Calculated properties

Q: What does r2SCAN give for KNa$_2$MgH$_5$ (Immm)?
A: The field gradient Vzz (K) is 1.55 ×10²¹ V/m², the field gradient's asymmetry (K) is 0.20, the quadrupole coupling size (K) is 2.26 MHz, the highest NQR line (K) is 1.14 MHz, the field gradient Vzz (Na) is 0.54 ×10²¹ V/m² and the field gradient's asymmetry (Na) is 0.50.

Q: What does TASK give for PdSBr (C2/m) (remark: doubtful)?
A: The hole mass (harmonic mean over directions) is 1.355 m_e.

Q: What does r2SCAN give for Co$_6$GaAl$_5$ (Cmmm)?
A: The highest mode slope is 3.6 cm-1/GPa, the highest mode Gruneisen parameter is 1.50, the least Gruneisen parameter of modes from 50 cm-1 is 1.4 and the bulk modulus is 175 GPa.

Task: estimate the r2SCAN result for the 99Ru Mössbauer spectrum of ZrRuZn11 (C2/m).
Answer: isomer shift against Ru metal (Ru) -0.43 mm/s, quadrupole coupling (Ru) 0.22 mm/s, field gradient Vzz (Ru) 2.79 ×10²¹ V/m² and field gradient's asymmetry (Ru) 0.18

Task: estimate the PBEsol+SOC result for CeZn$_2$GaAl (Imm2).
Answer: calculated band gap 0.0 eV

Q: What does r2SCAN give for barite-type RbClO$_4$?
A: The electron effective mass is 0.58 m_e.

Task: estimate the r2SCAN result for ScTa$_2$Fe$_9$ (R$\bar{3}$m).
Answer: mean Bader charge (Sc) 1.60 e, mean Bader charge (Ta) 0.90 e and mean Bader charge (Fe) -0.38 e

Q: What does r2SCAN+U give for Cr$_3$(P$_2$O$_7$)$_2$ (P2$_1$/c)?
A: The electrons per atom (filled shells, Cr 3d) is 4.1, the band centre from the Fermi level (filled shells, Cr 3d) is -3.78 eV, the electrons per atom (filled shells, P 3p) is 1.0, the band centre from the Fermi level (filled shells, P 3p) is -8.09 eV, the electrons per atom (filled shells, O 2p) is 4.8 and the band centre from the Fermi level (filled shells, O 2p) is -5.91 eV.